Computed values

We ran r2SCAN+U on cesium iron vanadium fluoride (CsFeVF₆) [Imma, orthorhombic] and found that its net magnetic moment is 0.00 μB per atom.
We ran r2SCAN+rVV10 on a (101)-oriented surface of magnesium indium bromide (MgInBr₃) [Pnma, orthorhombic] (Br termination above In) and found that its outer atoms move out from slab middle (Br) is -0.12 Å.